Simulation summary

According to r2SCAN, MnBaS3 (#194) (remark: other calculations of this phase find no net moment) has a magnetic moment of 3.00 μB per formula unit.
According to r²SCAN+rVV10, Cs4ThO4 (C2/m) has a net moment per formula unit of 0.00 μB.
According to r2SCAN, Li3GdNb20O32 (P1) (remark: the magnetic order is undecided) has a magnetic moment of 8.94 μB per formula unit.
At the r2SCAN level, ZnPt4Mn3 (#47) shows a magnetic moment of 4.77 μB/formula unit.
According to r2SCAN, MoTa3O8 (#139) (remark: doubtful; another spin order may be lower) has a total magnetization of 5.00 μB per formula unit.
According to r2SCAN, Ge2MoO7 (#1) has a total magnetic moment of 0.00 μB/formula unit.
At the PBE level, rock salt MnTe (remark: not the ground state) shows a net magnetic moment of 4.49 μB/formula unit.
At the r²SCAN+rVV10 level, Ba9Bi2Te6 (P21/c) shows a total spin moment of 0.00 μB per formula unit.